{"compound": "InGaSb₂ (001) [zincblende (100)]/ZnSnSb₂ (100) heterojunction, coincidence cell 3", "method": "r2SCAN+rVV10 with HSE06 band edges", "remark": "not checked against measurements", "valence band discontinuity ΔEv (positive if higher in InGaSb₂) [eV]": -0.01, "conduction band discontinuity ΔEc (positive if higher in InGaSb₂) [eV]": -0.26}
{"compound": "ZnAuAg", "space_group": "Cm", "method": "r²SCAN", "ε2 at 3 eV excluding the intraband (Drude) term": 5.8, "ε2 at 5 eV excluding the intraband (Drude) term": 4.0}
{"compound": "WN2", "space_group": "Fd-3m", "system": "electrons", "method": "r2SCAN+SOC", "remark": "The undoped crystal's own electrons and holes change the coefficient by 10 μV/K or more up to 10¹⁸ per cm³ at 900 K, and the second set's often at heavier doping and lower temperature too. Those values hang on the gap, and on giving electrons and holes the same relaxation time. r2SCAN usually makes a gap too narrow. HSE06 gives these bands a gap of 1.36 eV", "S at carrier concentration 1e+18 cm⁻³ and T = 900 K [uV/K]": -407, "S at carrier concentration 1e+19 cm⁻³ and T = 900 K [uV/K]": -320, "S at carrier concentration 1e+20 cm⁻³ and T = 900 K [uV/K]": -148}
{"compound": "ZnMg₈N₆", "space_group": "P6₃/mcm", "system": "Ag at the Mg position (Ag_Mg)", "method": "the study of a defect (r2SCAN, against HSE06's band edges)", "defect formation energy at mid-gap under the most favorable growth conditions [eV]": 3.00}
{"compound": "Ag2PdO2", "space_group": "Immm", "system": "(001) surface, ending in AgO over Pd, from the bulk band edges", "method": "HSE06", "E_vac − E_VBM [eV]": 5.45}
{"compound": "V3MnGa2C2", "space_group": "P-6m2", "method": "optPBE-vdW", "total magnetic moment per atom [μB/atom]": 0.33}
{"compound": "AgSr₂LiO₄", "space_group": "P4/mmm", "system": "under uniaxial strain of -1.5% in the [001] direction", "method": "PBEsol", "softest optical mode frequency at q = 0 (negative if unstable) [1/cm]": 106.3}
{"compound": "CaPb₂B₂O₆", "space_group": "C2/m", "method": "r²SCAN", "electron eff. mass (6° off the (100) normal) [mₑ]": 0.33, "electron mass 6° off the c-axis [mₑ]": 0.62, "effective electron mass in the b direction [mₑ]": 0.68}
{"compound": "monoclinic Cr₃Se₄", "system": "neutral vacant Cr site (Va_Cr), Wyckoff 2a, (x, y, z) = (0, 0, 0), Cr-rich chemical potentials", "method": "r²SCAN", "defect formation energy (no ionic relaxation) [eV]": 0.95, "net magnetic moment change Δμ [μB]": -6}
{"compound": "Sn₃InMg₄Ba₂", "space_group": "P4̄m2", "method": "r²SCAN", "abs(CQ) for In [MHz]": 367, "highest zero-field quadrupole resonance frequency of the In nuclei [MHz]": 61.2}
{"compound": "Ta (110) on a rutile-structured TiO₂ (101) substrate", "method": "r2SCAN+rVV10", "interface distance d_int [angstrom]": 1.43}
{"compound": "BaSiN₂", "space_group": "Cmce", "method": "r²SCAN", "highest polar longitudinal optical phonon frequency [1/cm]": 1065}
{"compound": "In₅Fe₂Hf₄", "space_group": "P2/m", "method": "r²SCAN", "TMF [K]": 630, "Weiss temperature [K]": 630, "magnon band width [meV]": 718}
{"compound": "WFe₂Si", "space_group": "P4/mmm", "method": "r²SCAN", "N_3d(EF) of Fe in states/(eV·Fe atom)": 0.29, "N_5d(EF) of W in states/(eV·W atom)": 0.24, "N_3p(EF) of Si in states/(eV·Si atom)": 0.068}
{"compound": "RbLiGeBr4", "space_group": "P21/m", "method": "r2SCAN+rVV10", "splitting of the top two valence bands [eV]": 0.28}
{"compound": "Ba₂TiO₄ (101̄) grown on Ho₂O₃ (110)", "method": "r2SCAN+rVV10", "ideal work of separation (W_sep) [J m-2]": 1.42, "shortest interfacial contact distance [angstrom]": 2.20, "interface dipole barrier [eV]": -0.765}
{"compound": "Eu3NbO6", "space_group": "P21/c", "system": "151Eu Mössbauer spectrum", "method": "r²SCAN", "site-averaged isomer shift δIS (rel. to EuF₃) [mm/s]": -7.4}
{"compound": "BiTl₂Sb", "space_group": "Fm3̄m", "method": "G0W0@r2SCAN", "inelastic lifetime τ of 2 eV electrons in the G0W0 approximation [fs]": 6.4, "electron inelastic mean free path λ at 2 eV in the G0W0 approximation [nm]": 5.4, "electron inelastic mean free path λ at 5 eV in the G0W0 approximation [nm]": 1.7, "hot-hole lifetime at 2 eV (G0W0) [fs]": 4.3, "inelastic mean free path (IMFP) of 2 eV holes from G₀W₀ [nm]": 3.7}
{"compound": "orthorhombic Cu₃TmBa₂O₇", "system": "(011) face, terminated by a half layer of O over O and Cu", "method": "r²SCAN", "Δz of surface O (positive away from the slab center) [angstrom]": -0.12}
{"compound": "Ca2MgCu3Ga4", "space_group": "P-4m2", "method": "r²SCAN", "worst-axis resistivity scaling figure of merit ρ0 × λ [×10⁻¹⁶ Ω m²]": 15.2}
{"compound": "Ti₃Cu₂O₇", "space_group": "P1̄", "method": "r2SCAN+U", "shear modulus [GPa]": 38, "elastic modulus [GPa]": 103}
{"compound": "double perovskite MgBa₂TeO₆", "system": "(100) face, terminated by MgTeO₄ over O, from the bulk band edges", "method": "r²SCAN", "E_vac − E_CBM [eV]": 3.49}
{"compound": "TaPdAu4", "space_group": "C2/m", "method": "r²SCAN", "ε2 at 3 eV excluding the intraband (Drude) term": 17, "ε2 at 5 eV excluding the intraband (Drude) term": 11}
{"compound": "NiSn", "space_group": "P63/mmc", "method": "r2SCAN, Reuss's bound at 300 K", "BR (300 K, r2SCAN) [GPa]": 118.9}
{"compound": "Mn₂TlRbBr₈", "space_group": "P3̄", "method": "r2SCAN+U+rVV10", "Vzz at the Mn nucleus [×10²¹ V/m²]": -2.53, "asymmetry parameter η of the Mn EFG tensor": 0.00, "abs(CQ) for Mn [MHz]": 20.2, "highest zero-field quadrupole resonance frequency of the Mn nuclei [MHz]": 6.06}
{"compound": "Pb₃Li₁₄Rb₂O₁₄", "space_group": "Immm", "system": "hole-type charge carriers", "method": "r2SCAN+SOC", "highest power factor normalised by the relaxation time at room temperature [×10¹⁰ W/(m K² s)]": 11, "highest power factor normalised by the relaxation time at 600 K [×10¹⁰ W/(m K² s)]": 20, "highest power factor normalised by the relaxation time at 900 K [×10¹⁰ W/(m K² s)]": 22}
{"compound": "Ti₄Li₂O₉", "space_group": "P3̄c1", "method": "HSE06", "theoretical band-gap energy [eV]": 4.68}
{"compound": "Pb2MgS3", "space_group": "P-3m1", "method": "PBEsol", "Debye temperature from elastic wave velocities [K]": 262.9}
{"compound": "γ-AlTi", "method": "PET-OMAD-S (machine-learned potential)", "V/N [Å^3/atom]": 15.8}
{"compound": "Co₂CdF₆", "space_group": "P3̄1m", "method": "r2SCAN+U", "rms atomic displacement of cadmium per Cartesian direction at 0 K [angstrom]": 0.038, "rms atomic displacement of cobalt per Cartesian direction at 0 K [angstrom]": 0.043, "rms atomic displacement of fluorine per Cartesian direction at 0 K [angstrom]": 0.064}
{"compound": "SnHf₂Na₂Se₆", "space_group": "C2/m", "method": "r2SCAN+rVV10", "average Bader volume of Na [Å³]": 9.5, "average Bader volume of Hf [Å³]": 13.5, "average Bader volume of Sn [Å³]": 22.0, "average Bader volume of Se [Å³]": 35.2}
{"compound": "amorphous Hf84Ti10Ta6 oxide", "method": "r2SCAN with HSE06's shift", "remark": "a learned potential made the glass", "theoretical Eg (Tauc) [eV]": 4.690, "refractive index (633 nm)": 2.109}